orthorhombic Sr2GaAsTe5 [Cmc21]; r2SCAN+rVV10; energy separation between the two highest valence bands: 0.36 eV
rhombohedral CsRbPdH2 [R3m]; r2SCAN+rVV10; energy separation between the two highest valence bands: 0.54 eV
rhombohedral K3La3HfSe8 [R-3m]; r2SCAN+rVV10; energy separation between the two highest valence bands: 0.00 eV
monoclinic C6H10F6N2Si [P2/c]; r2SCAN+rVV10; energy separation between the two highest valence bands: 0.00 eV
rhombohedral FrICl2 [R-3m]; r2SCAN+rVV10; energy separation between the two highest valence bands: 0.12 eV
monoclinic gallium orthoniobate (GaNbO4) [C2/m]; r2SCAN; energy separation between the two highest valence bands: 0.01 eV
cubic ZnInF3 [Pm-3m]; r2SCAN; energy separation between the two highest valence bands: 1.95 eV
monoclinic dithallium tritelluride (Tl2Te3) [Cc]; r2SCAN+rVV10; energy separation between the two highest valence bands: 0.20 eV
Ba2Mg(BO3)2 [R-3m]; r2SCAN; energy separation between the two highest valence bands: 0.21 eV
orthorhombic LaSiP3 [Pna21]; r2SCAN; energy separation between the two highest valence bands: 0.00 eV
Cs6O(AsO4)Br [F-43m]; r2SCAN+rVV10; energy separation between the two highest valence bands: 0.00 eV
Li2Zr2CoIrSn2 [P-4m2]; r2SCAN; energy separation between the two highest valence bands: 0.02 eV
hexagonal RbAgTe [P63/mmc]; r2SCAN+rVV10; energy separation between the two highest valence bands: 0.00 eV
monoclinic BiMgF5 [P21/c]; r2SCAN; energy separation between the two highest valence bands: 0.00 eV
tetragonal Fr2KNbTe4 [I-42m]; r2SCAN+rVV10; energy separation between the two highest valence bands: 0.00 eV
monoclinic Ba2Sn3S8 [C2/m]; r2SCAN+rVV10; energy separation between the two highest valence bands: 0.20 eV